Compound; Space group; Functional; Result
hexagonal Y3IrPt2Sn3; P-62m; r2SCAN; "EFG Vzz (Y) 1.57 ×10²¹ V/m²; quadrupole asymmetry parameter for yttrium 0.18; EFG Vzz (Sn) 7.11 ×10²¹ V/m²; quadrupole asymmetry parameter for tin 0.97"
orthorhombic MgAgZn; Immm; r2SCAN; "EFG Vzz (Mg) -0.40 ×10²¹ V/m²; quadrupole asymmetry parameter for magnesium 0.06; magnitude of the Mg quadrupole coupling constant 1.92 MHz; Mg NQR frequency ν_NQR (highest line) 0.575 MHz; EFG Vzz (Ag) 5.90 ×10²¹ V/m²; quadrupole asymmetry parameter for silver 0.34"
rhombohedral Au2SnBi; R-3m; r2SCAN; "EFG Vzz (Sn) 4.69 ×10²¹ V/m²; quadrupole asymmetry parameter for tin 0.00; EFG Vzz (Bi) -6.74 ×10²¹ V/m²; quadrupole asymmetry parameter for bismuth 0.00; magnitude of the Bi quadrupole coupling constant 68.8 MHz; Bi NQR frequency ν_NQR (highest line) 11.5 MHz"
orthorhombic BiCu5S4; Pmmn; r2SCAN; "EFG Vzz (Bi) 35.6 ×10²¹ V/m²; quadrupole asymmetry parameter for bismuth 0.37; magnitude of the Bi quadrupole coupling constant 363 MHz; Bi NQR frequency ν_NQR (highest line) 59.9 MHz"
La2RhS; Cmcm; r²SCAN+rVV10; "EFG Vzz (Rh) 5.64 ×10²¹ V/m²; quadrupole asymmetry parameter for rhodium 0.94; EFG Vzz (S) 0.77 ×10²¹ V/m²; quadrupole asymmetry parameter for sulfur 0.69; magnitude of the S quadrupole coupling constant 1.29 MHz; S NQR frequency ν_NQR (highest line) 0.692 MHz"
BaAgI3; C2/m; r²SCAN+rVV10; "EFG Vzz (Ag) 4.28 ×10²¹ V/m²; quadrupole asymmetry parameter for silver 0.90; EFG Vzz (Ba) -4.99 ×10²¹ V/m²; quadrupole asymmetry parameter for barium 0.43; magnitude of the Ba quadrupole coupling constant 28.5 MHz; Ba NQR frequency ν_NQR (highest line) 14.7 MHz"
orthorhombic CaZn2Si2O7·H2O; Aea2; r2SCAN; "EFG Vzz (Ca) 1.81 ×10²¹ V/m²; quadrupole asymmetry parameter for calcium 0.84; magnitude of the Ca quadrupole coupling constant 1.78 MHz; Ca NQR frequency ν_NQR (highest line) 0.353 MHz; EFG Vzz (Zn) -3.11 ×10²¹ V/m²; quadrupole asymmetry parameter for zinc 0.74"
trigonal Lu2CBr2; P-3m1; r²SCAN+rVV10; "EFG Vzz (Br) 5.62 ×10²¹ V/m²; quadrupole asymmetry parameter for bromine 0.00; magnitude of the Br quadrupole coupling constant 41.9 MHz; Br NQR frequency ν_NQR (highest line) 21.0 MHz"
orthorhombic CsRb2CaBr5; Immm; r²SCAN+rVV10; "EFG Vzz (Cs) 3.40 ×10²¹ V/m²; quadrupole asymmetry parameter for cesium 0.73; magnitude of the Cs quadrupole coupling constant 0.282 MHz; Cs NQR frequency ν_NQR (highest line) 0.057 MHz; EFG Vzz (Rb) -2.71 ×10²¹ V/m²; quadrupole asymmetry parameter for rubidium 0.16"
orthorhombic TiV2As3; Pmc21; r2SCAN; "EFG Vzz (Ti) 1.77 ×10²¹ V/m²; quadrupole asymmetry parameter for titanium 0.62; magnitude of the Ti quadrupole coupling constant 10.6 MHz; Ti NQR frequency ν_NQR (highest line) 2.18 MHz"
trigonal KLaPuCl6; P-31c; r²SCAN+U; "EFG Vzz (K) 0.33 ×10²¹ V/m²; quadrupole asymmetry parameter for potassium 0.00; magnitude of the K quadrupole coupling constant 0.480 MHz; K NQR frequency ν_NQR (highest line) 0.240 MHz; EFG Vzz (La) 3.83 ×10²¹ V/m²; quadrupole asymmetry parameter for lanthanum 0.00"
rhombohedral SrPt3Al9; R32; r2SCAN; "EFG Vzz (Sr) -0.86 ×10²¹ V/m²; quadrupole asymmetry parameter for strontium 0.00; magnitude of the Sr quadrupole coupling constant 6.33 MHz; Sr NQR frequency ν_NQR (highest line) 1.05 MHz"
tetragonal HfFeRh4Zn2; P4/mmm; r2SCAN; "EFG Vzz (Hf) 0.34 ×10²¹ V/m²; quadrupole asymmetry parameter for hafnium 0.00; magnitude of the Hf quadrupole coupling constant 27.4 MHz; Hf NQR frequency ν_NQR (highest line) 5.87 MHz; EFG Vzz (Fe) 0.09 ×10²¹ V/m²; quadrupole asymmetry parameter for iron 0.00"
tetragonal MgNi2Al2; P4/mbm; r2SCAN; "EFG Vzz (Mg) 2.75 ×10²¹ V/m²; quadrupole asymmetry parameter for magnesium 0.00; magnitude of the Mg quadrupole coupling constant 13.2 MHz; Mg NQR frequency ν_NQR (highest line) 3.97 MHz; EFG Vzz (Ni) -2.14 ×10²¹ V/m²; quadrupole asymmetry parameter for nickel 0.53"
tetragonal TmCuSb2; P4/nmm; r2SCAN; "EFG Vzz (Cu) 0.14 ×10²¹ V/m²; quadrupole asymmetry parameter for copper 0.00; magnitude of the Cu quadrupole coupling constant 0.728 MHz; Cu NQR frequency ν_NQR (highest line) 0.364 MHz"
monoclinic CsBaNbO4; P21/m; r²SCAN+rVV10; "EFG Vzz (Cs) -3.45 ×10²¹ V/m²; quadrupole asymmetry parameter for cesium 0.57; magnitude of the Cs quadrupole coupling constant 0.286 MHz; Cs NQR frequency ν_NQR (highest line) 0.059 MHz; EFG Vzz (Ba) 6.66 ×10²¹ V/m²; quadrupole asymmetry parameter for barium 0.44"
triclinic C10H5FO3; P-1; r²SCAN+rVV10; "EFG Vzz (F) 27.1 ×10²¹ V/m²; quadrupole asymmetry parameter for fluorine 0.20"
cubic CaIrP; P213; r2SCAN; "EFG Vzz (Ca) 0.33 ×10²¹ V/m²; quadrupole asymmetry parameter for calcium 0.00; magnitude of the Ca quadrupole coupling constant 0.323 MHz; Ca NQR frequency ν_NQR (highest line) 0.069 MHz; EFG Vzz (P) 2.80 ×10²¹ V/m²; quadrupole asymmetry parameter for phosphorus 0.00"
NASICON-type RbZr2(AsO4)3; -; r2SCAN; "EFG Vzz (Rb) -6.99 ×10²¹ V/m²; quadrupole asymmetry parameter for rubidium 0.00; magnitude of the Rb quadrupole coupling constant 22.6 MHz; Rb NQR frequency ν_NQR (highest line) 11.3 MHz; EFG Vzz (Zr) -1.76 ×10²¹ V/m²; quadrupole asymmetry parameter for zirconium 0.00"
Rb2PbZnF6; Fm-3m; r2SCAN; "EFG Vzz (Rb) 0.00 ×10²¹ V/m²; EFG Vzz (Pb) 0.00 ×10²¹ V/m²; EFG Vzz (Zn) 0.00 ×10²¹ V/m²; EFG Vzz (F) 6.42 ×10²¹ V/m²; quadrupole asymmetry parameter for fluorine 0.00"
Sr4GeS5; I4; r²SCAN+rVV10; "EFG Vzz (Sr) -1.24 ×10²¹ V/m²; quadrupole asymmetry parameter for strontium 0.71; magnitude of the Sr quadrupole coupling constant 9.15 MHz; Sr NQR frequency ν_NQR (highest line) 1.46 MHz; EFG Vzz (Ge) -15.0 ×10²¹ V/m²; quadrupole asymmetry parameter for germanium 0.00"
monoclinic CrMn2Ru3; C2/c; r2SCAN; "EFG Vzz (Cr) 1.65 ×10²¹ V/m²; quadrupole asymmetry parameter for chromium 0.19; magnitude of the Cr quadrupole coupling constant 5.99 MHz; Cr NQR frequency ν_NQR (highest line) 3.01 MHz; EFG Vzz (Mn) 1.38 ×10²¹ V/m²; quadrupole asymmetry parameter for manganese 0.50"
tetragonal Mg6CuGa; I4/mmm; r2SCAN; "EFG Vzz (Cu) 0.55 ×10²¹ V/m²; quadrupole asymmetry parameter for copper 0.00; magnitude of the Cu quadrupole coupling constant 2.92 MHz; Cu NQR frequency ν_NQR (highest line) 1.46 MHz; EFG Vzz (Ga) -0.42 ×10²¹ V/m²; quadrupole asymmetry parameter for gallium 0.00"
Rb2NaRhH6; P-3m1; r2SCAN; "EFG Vzz (Rb) 6.78 ×10²¹ V/m²; quadrupole asymmetry parameter for rubidium 0.00; magnitude of the Rb quadrupole coupling constant 21.9 MHz; Rb NQR frequency ν_NQR (highest line) 10.9 MHz; EFG Vzz (Na) -3.52 ×10²¹ V/m²; quadrupole asymmetry parameter for sodium 0.00"